DFT results

Calculations on NiSbAsO6 [P-31c] with HSE yield a magnitude of the largest Ni magnetic moment within atomic spheres of 1.77 μB.

Calculations on monolayer GaGeTe stacked on monolayer SnSe with r²SCAN+rVV10 with HSE06 band edges yield an Ec(top layer) - Ec(bottom layer) of -0.601 eV.

Calculations on Ca1 Cl8 Li2 Zr1 [No. 2] with r²SCAN+rVV10 yield a conduction-band effective mass of 2.90 m_0.

Calculations on Mg2 Sc3 Zr1 [No. 123] with r²SCAN yield an interband imaginary permittivity ε″ at 3 eV of 10 and an interband imaginary permittivity ε″ at 5 eV of 5.3.